hexagonal PtVSi in P63/mmc by r2SCAN + spin-orbit coupling -> magnetocrystalline anisotropy constant 6.58 MJ/m³, magnetocrystalline anisotropy energy 1.7 meV per magnetic atom
orthorhombic Fe2CrV3 in Cmmm by r2SCAN + spin-orbit coupling -> magnetocrystalline anisotropy constant 0.039 MJ/m³, magnetocrystalline anisotropy energy 0.0031 meV per magnetic atom, magnetization due to electron spin 0.18 T
Cr3SBr7 in P3m1 by r2SCAN + spin-orbit coupling -> magnetocrystalline anisotropy constant 0.032 MJ/m³, magnetocrystalline anisotropy energy 0.018 meV per magnetic atom, magnetization due to electron spin 0.38 T
monoclinic IrRh3Ni4 in C2/m by r2SCAN + spin-orbit coupling -> magnetocrystalline anisotropy constant 11.8 MJ/m³, magnetocrystalline anisotropy energy 0.92 meV per magnetic atom, μ₀H_a 36 T, hardness parameter κ 4.74, theoretical maximum energy product 131 kJ/m³, magnetization due to electron spin 0.81 T
orthorhombic Ru5Cr in Amm2 by r2SCAN + spin-orbit coupling -> magnetocrystalline anisotropy constant 0.17 MJ/m³, magnetocrystalline anisotropy energy 0.087 meV per magnetic atom
tetragonal Sn2V in I4/mcm by r2SCAN + spin-orbit coupling -> magnetocrystalline anisotropy constant 0.30 MJ/m³, magnetocrystalline anisotropy energy 0.12 meV per magnetic atom
tetragonal CuPt2Fe in P4/mmm by r2SCAN + spin-orbit coupling -> magnetocrystalline anisotropy constant -4.04 MJ/m³, magnetocrystalline anisotropy energy -1.4 meV per magnetic atom
rhombohedral GaMn2C in R-3m by r2SCAN + spin-orbit coupling -> magnetocrystalline anisotropy constant -0.56 MJ/m³, magnetocrystalline anisotropy energy -0.079 meV per magnetic atom
orthorhombic Ir2RhNi3 in Fddd by r2SCAN + spin-orbit coupling -> magnetocrystalline anisotropy constant 0.15 MJ/m³, magnetocrystalline anisotropy energy 0.034 meV per magnetic atom
orthorhombic IrNiCo in Cmcm by r2SCAN + spin-orbit coupling -> magnetocrystalline anisotropy constant 20.9 MJ/m³, magnetocrystalline anisotropy energy 2.4 meV per magnetic atom, μ₀H_a 47 T, hardness parameter κ 4.62, theoretical maximum energy product 245 kJ/m³, magnetization due to electron spin 1.11 T
Cs2NaCrAs2 in Ibam by r2SCAN + spin-orbit coupling -> magnetocrystalline anisotropy constant 0.016 MJ/m³, magnetocrystalline anisotropy energy 0.018 meV per magnetic atom, magnetization due to electron spin 0.19 T
orthorhombic CrAg2BaSe4 in I222 by r2SCAN + spin-orbit coupling -> magnetocrystalline anisotropy constant 0.15 MJ/m³, magnetocrystalline anisotropy energy 0.19 meV per magnetic atom, magnetization due to electron spin 0.11 T
tetragonal Co4MnHf5 in P4/mmm by r2SCAN + spin-orbit coupling -> magnetocrystalline anisotropy constant 1.21 MJ/m³, magnetocrystalline anisotropy energy 0.30 meV per magnetic atom, μ₀H_a 13 T, hardness parameter κ 5.09, theoretical maximum energy product 12 kJ/m³, magnetization due to electron spin 0.24 T
trigonal Cr2LiK3Cl9 in P-3m1 by r2SCAN + spin-orbit coupling -> magnetocrystalline anisotropy constant 0.13 MJ/m³, magnetocrystalline anisotropy energy 0.15 meV per magnetic atom, μ₀H_a 1.5 T, hardness parameter κ 1.78, theoretical maximum energy product 10 kJ/m³, magnetization due to electron spin 0.23 T
tetragonal MnZn2AgS4 in I-42m by r2SCAN + spin-orbit coupling -> magnetocrystalline anisotropy constant -0.25 MJ/m³, magnetocrystalline anisotropy energy -0.26 meV per magnetic atom, magnetization due to electron spin 0.28 T
Cs4Mn3Cl10 in I4/mmm by r2SCAN + spin-orbit coupling -> magnetocrystalline anisotropy constant 0.0053 MJ/m³, magnetocrystalline anisotropy energy 0.0053 meV per magnetic atom
V4CrRu5 in P4/mmm by r2SCAN + spin-orbit coupling -> magnetocrystalline anisotropy constant 0.64 MJ/m³, magnetocrystalline anisotropy energy 0.18 meV per magnetic atom, magnetization due to electron spin 0.10 T
monoclinic C15H10MnO7 in C2/c by r2SCAN + spin-orbit coupling -> magnetocrystalline anisotropy constant 0.012 MJ/m³, magnetocrystalline anisotropy energy 0.025 meV per magnetic atom
FeSeCl7 in P1 by r2SCAN + spin-orbit coupling -> magnetocrystalline anisotropy constant 0.040 MJ/m³, magnetocrystalline anisotropy energy 0.060 meV per magnetic atom
tetragonal Pt12Mn3Ta in P4/mmm by r2SCAN + spin-orbit coupling -> magnetocrystalline anisotropy constant -0.55 MJ/m³, magnetocrystalline anisotropy energy -0.28 meV per magnetic atom, magnetization due to electron spin 0.67 T
tetragonal InRuCo2N in P4/mmm by r2SCAN + spin-orbit coupling -> magnetocrystalline anisotropy constant -2.35 MJ/m³, magnetocrystalline anisotropy energy -0.44 meV per magnetic atom
rhombohedral manganese(II) bromide in R-3m by r2SCAN + spin-orbit coupling -> magnetocrystalline anisotropy constant -0.30 MJ/m³, magnetocrystalline anisotropy energy -0.15 meV per magnetic atom
orthorhombic Co6MnHf5 in Immm by r2SCAN + spin-orbit coupling -> magnetocrystalline anisotropy constant 0.081 MJ/m³, magnetocrystalline anisotropy energy 0.013 meV per magnetic atom, magnetization due to electron spin 0.58 T
tetragonal Ir9CrW2 in P4/mmm by r2SCAN + spin-orbit coupling -> magnetocrystalline anisotropy constant 2.94 MJ/m³, magnetocrystalline anisotropy energy 3.2 meV per magnetic atom, magnetization due to electron spin 0.18 T